Simulation summary

| Formula | Space group | Method | Remark | Result |
|---|---|---|---|---|
| Cu<sub>2</sub>La<sub>2</sub>Ba<sub>4</sub>O<sub>9</sub> | P-4n2 | HSE06 | - | largest magnitude of the magnetisation integrated over one Cu-centred atomic sphere 0.67 μ_B |
| RbHoS<sub>2</sub> (10-14) [R-3m]/ZrSiO<sub>4</sub> (110) [I4<sub>1</sub>/amd] interface | - | r²SCAN+rVV10 with HSE06 band edges | 4f levels left out | VBO (RbHoS<sub>2</sub> − ZrSiO<sub>4</sub>) 3.10 eV; CBO (RbHoS<sub>2</sub> − ZrSiO<sub>4</sub>) -0.230 eV |